Computed values

1. quaternary Heusler MnCoNiSn [F-43m], +1% biaxial strain in the (001) plane, other dimensions held: hybrid DFT (HSE06) lowest optical phonon frequency at Γ (imaginary shown as negative) 178.7 cm^-1